Calculations on W2Co in No. 225 with GGA-PBEsol yield a lowest optical phonon frequency at Γ (imaginary shown as negative) of 118.9 cm-1.

Calculations on rock-salt MgSe in Fm-3m (+1.5% uniaxial strain along [110]) with GGA-PBE yield a reciprocal of the direction-averaged inverse hole effective mass of 0.348 m0, an energy relative to the unstrained structure of 1.582 meV/atom and a uniaxial stress (+ tensile, − compressive) of 1.556 GPa.

With r2SCAN+U, we obtain for Ti7F27 in No. 12 a maximum atomic magnetic moment μ_max of 0.69 Bohr magnetons, a spontaneous magnetization of 0.00 T and an energy advantage of parallel spin alignment over the best alternative arrangement of -24 meV per magnetic atom.

Calculations on 12442-type Fe4Ca2KAs4F2 with r²SCAN yield a net magnetic moment μ of 0.0 μ_B/atom.

Calculations on PdMgCa in No. 189 with r²SCAN yield a r2SCAN electron-phonon resistivity at 300 K in the lowest-resistivity direction of 9.08 micro-ohm cm, a ratio of the largest to the smallest principal resistivity calculated with r2SCAN of 1.15, a phonon-limited resistivity at 77 K from the Ziman formula (r2SCAN) of 1.62 micro-ohm cm, a phonon-limited (1/ρ)(dρ/dT) at T = 300 K from r2SCAN of 0.36 % per K, a τ_Drude(300 K) of 26.7 fs and a Drude plasma frequency calculated with r2SCAN of 4.40 eV.

With r2SCAN+rVV10, we obtain for a (001) slab of CsNO2 in No. 63 a γ_surf of 0.3 J/m2.

Experimentally, FeF3 (R-3c) has a density of 3.52 g/cm³ (293 K). Calculations on FeF3 in No. 47 with r2SCAN+U yield a D_calc of 3.16 g/cm3 and an energy above the convex hull of competing phases of 14 meV/atom.

Experimentally, unstrained SiC (zincblende, F-43m) has an electron mass of 0.31 m_e. Calculations on 3C-SiC in F-43m (+2.4% uniaxial strain along [110], other dimensions held) with GGA-PBE (remark: doubtful: the result may have an error that comes from the set-up or the analysis) yield an electron band mass of 0.30 m0.